{"compound": "Li2O(111) with a Ni3S2(10-11) overlayer, lattice match 2", "method": "r²SCAN+rVV10", "remark": "this method failed a lab check: work of separation", "work of interfacial separation [J/m²]": 0.551}